First-principles data

Compound & Symmetry & Theory & Remark & Result \\
\hline
ScCr3Te6 & P-31c & r2SCAN+rVV10 & - & unit-cell volume 532.0 Å³; number of formula units Z 2 \\
monoclinic MgAlSbTe & Pc & r2SCAN+rVV10 & - & unit-cell volume (Z = 10) 1249 Å³ \\
rhombohedral Ho$_{6}$NpO$_{12}$ & R$\bar{3}$ & r²SCAN & - & unit-cell volume (hexagonal axes) 781.5 Å³; number of atoms in the cell 57 \\
rhombohedral TiV$_{2}$Tc$_{2}$ & R$\bar{3}$m & r²SCAN & - & unit-cell volume (hexagonal axes, 30 atoms) 421.5 Å³ \\
hexagonal Ti$_{2}$Ta$_{3}$Ru & P6$_{3}$/mmc & r²SCAN & - & unit-cell volume 213.8 Å³; number of formula units Z 2 \\
AlTaO4 & C2/c & HSE03 & doubtful & unit-cell volume 228.4 Å³; number of formula units Z 4; volume per atom 9.519 Å³ \\
La2AlRhS6 & P21/c & PBE & - & unit-cell volume 411.0 Å³; number of atoms in the cell 20 \\
monoclinic ZnBi$_{2}$F$_{8}$ & C2/m & PET-MAD-S 1.6 (machine-learned potential) & - & unit-cell volume 316.3 Å³; number of formula units Z 2 \\
rocksalt NpTe & - & PBEsol & - & unit-cell volume 227.3 Å³; number of formula units Z 4; volume per atom 28.41 Å³ \\
CdGeNAs & P3m1 & PBE & - & unit-cell volume (Z = 1) 80.34 Å³ \\
tetragonal Li$_{6}$OsN$_{4}$ & P4$_{2}$/nmc & r²SCAN & - & unit-cell volume 214.5 Å³; number of formula units Z 2 \\
monoclinic Ba$_{2}$ZnSi$_{2}$O$_{7}$ & C2/c & PBE & - & unit-cell volume 735.8 Å³; number of atoms in the cell 48 \\
cubic CaTiF$_{6}$ & Fm$\bar{3}$m & r²SCAN & - & unit-cell volume 559.7 Å³; number of atoms in the cell 32; volume per atom 17.49 Å³ \\
orthorhombic Cd$_{2}$SeTe & Pmmn & r²SCAN & - & unit-cell volume 205.4 Å³; number of formula units Z 2; volume per atom 25.67 Å³ \\
tetragonal Sc$_{5}$In$_{7}$Sn$_{8}$ & I4/m & r²SCAN & - & unit-cell volume (Z = 2) 937.2 Å³ \\
monoclinic Sr$_{2}$HfZrO$_{6}$ & C2/m & MS2 & - & unit-cell volume 274.9 Å³; number of atoms in the cell 20; volume per atom 13.75 Å³ \\
cubic SrMg$_{2}$F$_{6}$ & Fm$\bar{3}$m & HSE06 & - & unit-cell volume 478.8 Å³; number of atoms in the cell 36 \\
tetragonal CdMgS$_{2}$ & P4/mmm & TM & - & unit-cell volume 75.48 Å³; number of formula units Z 1 \\
Rb2AgVS4 & Fddd & PBE0 & - & unit-cell volume (Z = 8) 1867 Å³; volume per atom 29.17 Å³ \\
rock-salt YS & Fm-3m & PBE & - & unit-cell volume (8 atoms) 168.9 Å³ \\
rhombohedral KMo$_{6}$S$_{8}$ & R$\bar{3}$ & r²SCAN & - & unit-cell volume (hexagonal axes, 45 atoms) 887.0 Å³ \\
orthorhombic Ir$_{2}$NiAgAl$_{4}$ & Cmmm & LDA & - & unit-cell volume (16 atoms) 212.7 Å³; volume per atom 13.29 Å³ \\
Sn2SeTe & Pmmn & LDA & - & unit-cell volume (8 atoms) 229.5 Å³ \\
trigonal YHf$_{2}$N$_{3}$ & P$\bar{3}$m1 & r²SCAN & - & unit-cell volume (6 atoms) 74.11 Å³ \\